Simulation summary

We ran DFT (PBE) on diplatinum silicide in P6̄2m and found that its unit cell volume (Z = 3) is 133.8 Å³.